SevenNet-l3i5 (machine-learned potential) gives AlRuLa2O6 (P4/mmm, No. 123) a volume of the conventional unit cell (Z = 1) of 119.6 Å³.
r2SCAN meta-GGA predicts that V2NiPd6 (Fmmm) has a volume of the conventional unit cell of 507.6 Å³, a number of atoms in the cell of 36 and a volume per atom of 14.10 Å³.
DFT-LDA gives hafnium oxysulfide (P213, No. 198) a volume of the conventional unit cell of 174.8 Å³, a number of formula units Z of 4 and a volume per atom of 14.57 Å³.
r²SCAN+rVV10 predicts that Re3SbTe3 (P-1, No. 2) has a volume of the conventional unit cell (Z = 2) of 343.6 Å³.
HSE06+D3 gives SeO2 (P42/mbc) a volume of the conventional unit cell of 358.5 Å³, a number of formula units Z of 8 and a volume per atom of 14.94 Å³.
r2SCAN meta-GGA gives Ta4NiCo (I422) a volume of the conventional unit cell (Z = 2) of 184.4 Å³.
PET-OMAD-S (machine-learned potential) gives chalcopyrite zinc tin phosphide (I-42d, No. 122) a volume of the conventional unit cell of 356.4 Å³, a number of atoms in the cell of 16 and a volume per atom of 22.28 Å³.
WC predicts that AlTi3Si (Pm-3m, No. 221) has a volume of the conventional unit cell (5 atoms) of 94.53 Å³.
DFT (PBEsol) predicts that Ga6La3Si5Ge (R3, No. 146) has a volume of the conventional unit cell (hexagonal axes, Z = 3) of 961.5 Å³.
DFT (PBEsol) gives Sc2GaAl2N5 (R-3m) a volume of the conventional unit cell (hexagonal axes) of 290.8 Å³ and a number of atoms in the cell of 30.
DFT (PBEsol) predicts that RbLiCdSe2 (I-4m2) has a volume of the conventional unit cell of 261.1 Å³, a number of atoms in the cell of 10 and a volume per atom of 26.11 Å³.
SevenNet-l3i5 (machine-learned potential) gives β-iron monoboride (Pnma, No. 62) a volume of the conventional unit cell of 63.96 Å³ and a number of atoms in the cell of 8.
SevenNet-0 (machine-learned potential) gives Heusler InCo2Fe a volume of the conventional unit cell of 212.5 Å³, a number of atoms in the cell of 16 and a volume per atom of 13.28 Å³.
DFT (PBEsol) predicts that thallium magnesium chloride (P63/mmc, No. 194) has a volume of the conventional unit cell (Z = 2) of 246.2 Å³.
SevenNet-l3i5 (machine-learned potential) gives NiVGe (Pnma, No. 62) a volume of the conventional unit cell of 158.0 Å³, a number of atoms in the cell of 12 and a volume per atom of 13.17 Å³.
mBEEF predicts that HfIr6Sn (P4/mmm) has a volume of the conventional unit cell of 118.5 Å³ and a number of formula units Z of 1.
AM05 gives Ru5Ni3 (Im-3m) a volume of the conventional unit cell (Z = 2) of 197.3 Å³.
DFT (PBEsol) predicts that MgAlInO4 (R3m, No. 160) has a volume of the conventional unit cell (hexagonal axes, 21 atoms) of 235.2 Å³.
DFT (PBEsol) predicts that LiGaTe2 (R3m) has a volume of the conventional unit cell (hexagonal axes, 12 atoms) of 348.8 Å³.
PET-MAD-S 1.6 (machine-learned potential) predicts that InB5As2Sb4 (P3m1) has a volume of the conventional unit cell of 224.9 Å³, a number of formula units Z of 1 and a volume per atom of 18.74 Å³.
PET-MAD-S 1.6+D3(BJ) (machine-learned potential) predicts that AlGa3In2AsP5 (P1, No. 1) has a volume of the conventional unit cell (12 atoms) of 264.8 Å³ and a volume per atom of 22.06 Å³.
PET-OMAD-S (machine-learned potential) gives luzonite-type In0.25Ga0.75N a volume of the conventional unit cell of 98.80 Å³ and a number of atoms in the cell of 8.
r2SCAN meta-GGA predicts that Au8GeS6 (Pna21, No. 33) has a volume of the conventional unit cell of 1384 Å³ and a number of formula units Z of 4.
DFT (PBEsol) predicts that Pd4Ni2Y (Cmmm, No. 65) has a volume of the conventional unit cell (28 atoms) of 410.2 Å³.